Computed values

formula	space group	theory	remark	result
trigonal Zn2KRbP2	P-3m1	HSE	-	unit cell volume 153.8 Å³; number of formula units Z 1
rhombohedral Pb2Fe3	R-3m	MACE-MPA-0 (machine-learned potential)	-	unit cell volume (hexagonal axes, Z = 6) 552.6 Å³; volume per atom 18.42 Å³
AlGe2TaO6	P4/mmm	CHGNet 0.3.0 (machine-learned potential)	-	unit cell volume 117.6 Å³; number of formula units Z 1
tetragonal Pd2NpSi2	I4/mmm	r²SCAN	not the ground state	unit cell volume (Z = 2) 172.9 Å³
triclinic SnCdGeAsP	P1	r²SCAN+rVV10	-	unit cell volume 118.9 Å³; number of atoms in the cell 5
hexagonal AlScSb2	P6_3mc	rev-vdW-DF2	-	unit cell volume (Z = 2) 223.3 Å³
hexagonal AlInIr2Zr2	P-6m2	r²SCAN	-	unit cell volume 106.3 Å³; number of formula units Z 1
rhombohedral IrKF6	R-3m	WC	-	unit cell volume (hexagonal axes) 376.3 Å³; number of atoms in the cell 24
monoclinic La4N2Te3	C2/m	r²SCANh	-	unit cell volume (18 atoms) 526.7 Å³
tetragonal ScSr2O3Cl	P4/nmm	r²SCAN+rVV10	-	unit cell volume (14 atoms) 231.8 Å³
cubic In5Mg3Pt4	P-43m	PET-OMat-S (machine-learned potential)	-	unit cell volume 263.4 Å³; number of formula units Z 1; volume per atom 21.95 Å³
rhombohedral CdLiTeI	R3m	r²SCAN	-	unit cell volume (hexagonal axes, Z = 3) 415.2 Å³; volume per atom 34.60 Å³
monoclinic WSiO4	C2/m	HSE	-	unit cell volume (24 atoms) 223.4 Å³
orthorhombic MnFr2F5	Cmc2_1	r²SCAN+U+rVV10	-	unit cell volume 708.8 Å³; number of formula units Z 4
tetradymite-type Sb2SeTe2	R-3m	PET-OMAD-S+D3(BJ) (machine-learned potential)	-	unit cell volume (hexagonal axes, 15 atoms) 420.2 Å³; volume per atom 28.01 Å³
cubic Pt7Ta	Fm-3m	PET-MAD-S 1.6 (machine-learned potential)	-	unit cell volume 497.6 Å³; number of formula units Z 4
BaZrAsPO8	Cm	MACE-MPA-0 (machine-learned potential)	-	unit cell volume (Z = 2) 391.4 Å³
NiTi austenite	-	optB86b-vdW	-	unit cell volume 26.64 Å³; number of formula units Z 1
Hf3SnC2	P-3m1	PET-OMat-S (machine-learned potential)	-	unit cell volume (12 atoms) 220.1 Å³
ferberite (WFeO4)	-	revPBE	-	unit cell volume (12 atoms) 138.4 Å³
cubic PbHg3F8	Pm-3m	DFT-LDA	-	unit cell volume (Z = 1) 169.6 Å³; volume per atom 14.13 Å³
monoclinic ScLuRb2S4	P2/m	r²SCAN	-	unit cell volume (8 atoms) 202.0 Å³
Ga-III	-	GGA-PBEsol	-	unit cell volume (2 atoms) 35.38 Å³
tetragonal Sc4NiN3	P4mm	DFT-LDA	-	unit cell volume (Z = 2) 190.4 Å³